DFT results

half-Heusler TaCoSn by DFT-HSE06 => high-frequency dielectric constant 18.1, refractive index (RI) 4.26, birefringence magnitude 0.000, normal-incidence reflectance below the band gap 0.384, clamped-ion polarisability 10.5 Å³ per formula unit
Ho5Au2Bi (I4/mcm) by DFT-r2SCAN => N(E<sub>F</sub>) including spin-orbit coupling 0.79 per eV per atom